- cubic NbAlPbSrO6 (space group F-43m): MS-B86bl volume per atom 12.2 Å³ per atom
- cubic intermetallic Sc4NiAl (space group F-43m): r²SCAN V_zz at the Ni nucleus 7.10 ×10²¹ V/m², EFG asymmetry parameter η at the Ni site 0.00, unsigned quadrupole coupling constant (QCC) of Ni 27.8 MHz, Ni NQR frequency ν_NQR (highest line) 13.9 MHz, V_zz at the Al nucleus 1.18 ×10²¹ V/m², EFG asymmetry parameter η at the Al site 0.00
- monoclinic intermetallic Hf2Pd5Pt5 (space group C2/m): r²SCAN real part ε_1 of the complex permittivity for 633 nm light -0.13, absorptive part ε_2 of the complex permittivity for 633 nm light 25
- orthorhombic iron palladium platinum oxide FePdPt2O6 (space group Cmmm): r2SCAN+U E_hull 8 meV per atom, D_calc 9.60 g/cm^3, formation energy E_f calculated with spin–orbit coupling (SOC) -0.951 eV/atom
- rhombohedral lithium niobium oxide Li2Nb3O3 (space group R-3m): r²SCAN formation energy from the elements -1.82 eV/atom
- cubic intermetallic TiFeRhAl(100) surface (space group F-43m), TiAl-terminated, with FeRh beneath, from the bulk band edges: HSE06 surface electron affinity 3.18 eV
- trigonal intermetallic Pt2Be(0001) surface (space group P-3m1): r2SCAN+rVV10 surface formation energy 1.07 J/m^2
- LaAg2F11 (space group Ibam): r²SCAN n(Ag 4d) per atom summed over filled states 8.8, occupied Ag 4d band centre relative to the VBM -3.79 eV, n(La 5d) per atom summed over filled states 0.8, occupied La 5d band centre relative to the VBM -3.91 eV, n(La 4f) per atom summed over filled states 0.2, occupied La 4f band centre relative to the VBM -3.08 eV
- trigonal TiSi2C3 (space group P3m1): PBEsol B_0 200 GPa
- monoclinic manganese gold bromide MnAuBr6 (space group C2/m): r2SCAN+U+rVV10 electron DOS effective mass 2.4 m0, electron effective density of states (Nc) at room temperature 9.4e+19 per cm³, energy of the next same-spin conduction band above the lowest conduction band 0.67 eV, m_h 2.9 m0, effective hole mass for density of states calculations 3.7 m0, effective density of states in the valence band at room temperature 1.8e+20 per cm³
- CuAu-ordered GaInP2, hole carriers: PBEsol on HSE06 bands with spin–orbit coupling phonon cutoff energy 45 meV
- trigonal W3VS4Te4 (space group P3m1): rMS-RPBEl density of states N(E) averaged over approximately E_F ± 0.4 eV 0.402 states/eV per atom, spin polarization near the Fermi level 2.48 %